crystal; functional; valence band offset ΔEv (positive if lower in ZnSe) [eV]; conduction band offset ΔEc (positive if lower in ZnSe) [eV]
tetragonal ZnP₂(001) on top of cubic ZnSe(100); r2SCAN+rVV10 with HSE06 band edges; 0.12; -0.09